MgScGaO4 (Imma), Zn_Ga | r2SCAN with HSE06 band edges (remark: further charges may be stable) | photoluminescence linewidth at 300 K for recombination of a conduction-band electron with the defect in charge state 0 0.64 eV
C16H40CuN14 (I4/m) | HSE06 | calculated bandgap energy 2.6 eV
TiTaPt6 (P4/mmm) | r2SCAN | DOS(EF) 0.75 per eV per atom
CaAg10Al2 (Fmmm) | r2SCAN | Drude plasma energy ħΩ_p 5.28 eV | rms electron group velocity at EF 8.32 ×10⁵ m/s | resistivity–mean free path product (ρλ) 15.4 ×10⁻¹⁶ Ω m² | smallest intraband plasma frequency 5.11 eV | largest intraband plasma frequency 5.46 eV | electrical resistivity times electron mean free path (ρ·λ) for transport along the best axis 14.4 ×10⁻¹⁶ Ω m²
Sc2SeS2 (Immm), Fe_Sc | r2SCAN with HSE06 band edges | (+/0) defect level above the top of the valence band 0.12 eV | donor ionization energy (+/0) 2.00 eV | acceptor ionization energy (0/-) 1.14 eV | (0/-) defect level below the bottom of the conduction band 0.99 eV
YCo3Ga2 (P6/mmm), (10-10) surface plane | r2SCAN | surface energy per unit area 1.7 J m-2
ZrSnSe4 (Pmn21) | r2SCAN+rVV10 | DOS(EF) 0.16 per eV per atom
MnFe2B4 (Immm) | LDA (remark: doubtful) | enthalpy of formation -0.4 eV per atom